At the PET-OMAD-S (machine-learned potential) level, ordered In0.75Al0.25Se (I-42m, tetragonal) shows a unit cell volume of 408.3 Å³ and a number of atoms in the cell of 16. According to GGA-PBEsol, cubic cesium germanium bromide (Pm-3m, cubic) has a unit cell volume of 166.0 Å³, a number of atoms in the cell of 5 and a volume per atom of 33.20 Å³. According to rev-vdW-DF2, NiO (P4/nmm) has a unit-cell volume (4 atoms) of 41.63 Å³. At the rVV10 level, AlSeI (C2/m) shows a cell volume V of 386.2 Å³ and a number of formula units Z of 4. According to RPBE+D3, InAlP2 (Pmn2_1, orthorhombic) has a volume of the unit cell of 185.2 Å³ and a number of formula units Z of 2. At the r²SCAN level, NdPd2Pt3 (P6/mmm) shows a cell volume V (6 atoms) of 109.4 Å³. According to r²SCAN, Sc2RhN (I4mm, tetragonal) has a conventional cell volume (24 atoms) of 339.8 Å³. At the rev-vdW-DF2 level, NbWSe4 (Cm, monoclinic) shows a conventional cell volume of 252.3 Å³, a number of atoms in the cell of 12 and a volume per atom of 21.02 Å³. At the GGA-PBE level, AuCu2AsTe4 (P-42m, tetragonal) shows a unit cell volume (8 atoms) of 230.3 Å³. According to HSE06, ordered Sr1.5Ca2.5NiS6 (R32, rhombohedral) has a cell volume (hexagonal axes) of 1456 Å³, a number of atoms in the cell of 66 and a volume per atom of 22.05 Å³. At the SevenNet-0 (machine-learned potential) level, Ca2RhNiZn (Cm) shows a volume of the conventional unit cell of 201.4 Å³ and a number of atoms in the cell of 10. According to r²SCAN, potassium azide (R-3m, rhombohedral) has a volume of the unit cell (hexagonal axes) of 243.1 Å³ and a number of atoms in the cell of 12. At the r²SCAN level, Na4MgN (P4/nmm) shows a unit cell volume (Z = 2) of 294.7 Å³. At the GGA-PBEsol level, GeTe2 (Fdd2) shows a unit cell volume (72 atoms) of 2538 Å³. At the PET-OMat-S (machine-learned potential) level, IrPtTe6 (R-3, rhombohedral) shows a conventional cell volume (hexagonal axes, 24 atoms) of 624.6 Å³. According to MACE-MPA-0 (machine-learned potential), Al4N2AsSb (P3m1, trigonal) has a conventional cell volume of 134.1 Å³, a number of atoms in the cell of 8 and a volume per atom of 16.76 Å³.